First-principles data

formula  space group  functional  result
HfPd2Pt5  Fmmm  r2SCAN  ⟨V_Bader⟩(Hf) 11.3 Å^3; ⟨V_Bader⟩(Pd) 14.5 Å^3; ⟨V_Bader⟩(Pt) 16.9 Å^3
rhombohedral Cs₅PtSb₂  R3̄m  r2SCAN+rVV10  ⟨V_Bader⟩(Cs) 39.6 Å^3; ⟨V_Bader⟩(Pt) 36.6 Å^3; ⟨V_Bader⟩(Sb) 53.6 Å^3
monoclinic TlPb₂BrCl₄  C2/m  r2SCAN+rVV10  ⟨V_Bader⟩(Tl) 31.3 Å^3; ⟨V_Bader⟩(Pb) 23.3 Å^3; ⟨V_Bader⟩(Br) 39.1 Å^3; ⟨V_Bader⟩(Cl) 27.9 Å^3
orthorhombic FrCuS  Cmcm  r2SCAN+rVV10  ⟨V_Bader⟩(Fr) 45.8 Å^3; ⟨V_Bader⟩(Cu) 19.0 Å^3; ⟨V_Bader⟩(S) 35.5 Å^3
hexagonal Zr₆FeGe₂  P6̄2m  r2SCAN  ⟨V_Bader⟩(Zr) 17.5 Å^3; ⟨V_Bader⟩(Fe) 22.6 Å^3; ⟨V_Bader⟩(Ge) 26.0 Å^3
rhombohedral Ce₆NbO₁₂  R3̄  r2SCAN+U  ⟨V_Bader⟩(Ce) 17.5 Å^3; ⟨V_Bader⟩(Nb) 9.3 Å^3; ⟨V_Bader⟩(O) 14.6 Å^3
tetragonal Ni₉PdSb₂  P4/mmm  r2SCAN  ⟨V_Bader⟩(Ni) 11.2 Å^3; ⟨V_Bader⟩(Pd) 14.8 Å^3; ⟨V_Bader⟩(Sb) 16.1 Å^3
MgHfAu2  P4/mmm  r2SCAN  ⟨V_Bader⟩(Mg) 5.8 Å^3; ⟨V_Bader⟩(Hf) 14.2 Å^3; ⟨V_Bader⟩(Au) 26.9 Å^3
orthorhombic LaPtGa₂  Cmcm  r2SCAN  ⟨V_Bader⟩(La) 21.8 Å^3; ⟨V_Bader⟩(Pt) 25.2 Å^3; ⟨V_Bader⟩(Ga) 18.4 Å^3
AgBrCl6  P-1  r2SCAN+rVV10  ⟨V_Bader⟩(Ag) 18.8 Å^3; ⟨V_Bader⟩(Br) 21.3 Å^3; ⟨V_Bader⟩(Cl) 27.0 Å^3
triclinic In₂O(PO₄)  P1̄  r2SCAN  ⟨V_Bader⟩(In) 14.4 Å^3; ⟨V_Bader⟩(P) 2.8 Å^3; ⟨V_Bader⟩(O) 13.7 Å^3
BaAg2U2S7  I4/mmm  r2SCAN+rVV10  ⟨V_Bader⟩(Ag) 17.2 Å^3; ⟨V_Bader⟩(Ba) 28.2 Å^3; ⟨V_Bader⟩(U) 18.1 Å^3; ⟨V_Bader⟩(S) 26.2 Å^3
tetragonal Y₅Sc₄Pd₄  I4/m  r2SCAN  ⟨V_Bader⟩(Y) 19.8 Å^3; ⟨V_Bader⟩(Sc) 18.0 Å^3; ⟨V_Bader⟩(Pd) 35.8 Å^3
Ba4EuPt3O12  C2/m  r2SCAN  ⟨V_Bader⟩(Ba) 23.6 Å^3; ⟨V_Bader⟩(Eu) 14.1 Å^3; ⟨V_Bader⟩(Pt) 12.3 Å^3; ⟨V_Bader⟩(O) 13.3 Å^3
tetragonal ordered Ba₀.₅Sr₀.₅IrN  P4̄m2  r2SCAN  ⟨V_Bader⟩(Ba) 24.0 Å^3; ⟨V_Bader⟩(Sr) 17.1 Å^3; ⟨V_Bader⟩(Ir) 26.0 Å^3; ⟨V_Bader⟩(N) 12.3 Å^3
monoclinic Cs₃LuV₂O₈  P2₁/m  r2SCAN  ⟨V_Bader⟩(Cs) 33.4 Å^3; ⟨V_Bader⟩(Lu) 12.1 Å^3; ⟨V_Bader⟩(V) 7.3 Å^3; ⟨V_Bader⟩(O) 17.0 Å^3
rhombohedral Sr₂LaMg₉  R3̄m  r2SCAN  ⟨V_Bader⟩(Sr) 23.9 Å^3; ⟨V_Bader⟩(La) 32.4 Å^3; ⟨V_Bader⟩(Mg) 29.5 Å^3
Y4P3  R-3m  r2SCAN+rVV10  ⟨V_Bader⟩(Y) 20.5 Å^3; ⟨V_Bader⟩(P) 30.9 Å^3
TiRhZnIn  F-43m  r2SCAN  ⟨V_Bader⟩(Ti) 10.7 Å^3; ⟨V_Bader⟩(Rh) 21.0 Å^3; ⟨V_Bader⟩(Zn) 14.4 Å^3; ⟨V_Bader⟩(In) 17.0 Å^3
triclinic MnHBr₄  P1̄  r2SCAN+U+rVV10  ⟨V_Bader⟩(Mn) 10.9 Å^3; ⟨V_Bader⟩(H) 4.2 Å^3; ⟨V_Bader⟩(Br) 34.1 Å^3
orthorhombic vanadium hemicarbide  Pnma  r2SCAN  ⟨V_Bader⟩(V) 10.7 Å^3; ⟨V_Bader⟩(C) 10.8 Å^3
PbTi3O7  P21/m  r2SCAN  ⟨V_Bader⟩(Pb) 20.7 Å^3; ⟨V_Bader⟩(Ti) 7.0 Å^3; ⟨V_Bader⟩(O) 13.2 Å^3
orthorhombic Zr₃RhPt₂Zn₂Al  Amm2  r2SCAN  ⟨V_Bader⟩(Zr) 13.8 Å^3; ⟨V_Bader⟩(Rh) 23.8 Å^3; ⟨V_Bader⟩(Pt) 26.2 Å^3; ⟨V_Bader⟩(Zn) 14.9 Å^3; ⟨V_Bader⟩(Al) 8.4 Å^3
monoclinic Ag₄In₅  C2/m  r2SCAN  ⟨V_Bader⟩(Ag) 20.9 Å^3; ⟨V_Bader⟩(In) 23.0 Å^3